Calculated properties

* CaNi₂B in No. 180: r²SCAN absorption of a small sphere in water (400 to 700 nm) 20 μm²/μm³, absorption of a small sphere in water (700 to 1350 nm) 4.5 μm²/μm³
* IrVSe₄ in No. 8: r²SCAN+rVV10 absorption of a small sphere in water (400 to 700 nm) 7.8 μm²/μm³, absorption of a small sphere in water (700 to 1350 nm) 2.8 μm²/μm³
* Sc₃Pd₄Si₄ in No. 71: r²SCAN absorption of a small sphere in water (400 to 700 nm) 14 μm²/μm³, absorption of a small sphere in water (700 to 1350 nm) 4.6 μm²/μm³